| Crystal | Symmetry | Method | Total spin moment [μB/formula unit] |
|---|---|---|---|
| PaO2Cl | P-3m1 | r2SCAN | 0.00 |